At the hybrid DFT (HSE06) level, Ca3MgFe2O9 (space group P-3m1) shows a magnetic moment per atom of 0.00 μB per atom.

According to r2SCAN+rVV10, Si(PO4)(OH) (space group P21/c) has a magnetic moment per atom of 0.00 μB per atom.

According to DFT (r2SCAN), Li2Ca3NpO6 (space group C2/m) has a magnetic moment per atom of 0.00 μB per atom.

At the DFT-PBEsol level, Mn3CuFe6Al6 (space group C2) (remark: doubtful) shows a magnetic moment per atom of 0.09 μB per atom.

According to DFT (r2SCAN), Ta18WGe11 (space group C2) has a magnetic moment per atom of 0.00 μB per atom.

According to v2-sregTM, CsVTe2 (space group C2/c) has a magnetic moment per atom of 0.50 μB per atom.

According to DFT (r2SCAN), TaFeCoZn (space group F-43m) has a magnetic moment per atom of 0.00 μB per atom.

At the DFT-PBEsol level, a (100) film of FeCo2Pt (thickness of about 7 Å, with substitution of the outermost Fe by Mn) shows a magnetic moment per atom of 1.80 μB per atom.